DFT results

AuMn2MgN (P4/mmm, No. 123)
functional: r2SCAN
E_hull: 29 meV per atom
cohesive energy (E_coh): 3.84 eV/atom
density of states at the Fermi energy: 0.35 per eV per atom
unrenormalised electronic heat capacity coefficient: 4.15 mJ/(mol K²)
D_calc: 8.31 g/cc
ΔE_f with SOC: -0.576 eV/atom

VMo5Ge2 (P-4m2)
functional: r2SCAN
E_hull: 0.0 meV per atom
cohesive energy (E_coh): 5.30 eV/atom
density of states at the Fermi energy: 0.51 per eV per atom
unrenormalised electronic heat capacity coefficient: 9.68 mJ/(mol K²)
D_calc: 9.53 g/cc